Simulation summary

Task: estimate the PBE+D3(BJ) result for Re2S3Se in P3m1.
Answer: unit cell volume (6 atoms) 104.4 Å³ and volume per atom 17.40 Å³

Q: What does HSE06 give for CdCuTeF in P4/nmm?
A: The unit-cell volume is 146.8 Å³ and the number of atoms in the cell is 8.

Q: What does r²SCAN+rVV10 give for CsSmZnTe₃ in Cmcm, orthorhombic?
A: The unit-cell volume (Z = 4) is 873.4 Å³.

Q: What does r²SCAN give for Sr6Ag2Ga in Fmmm?
A: The conventional cell volume is 1357 Å³ and the number of formula units Z is 4.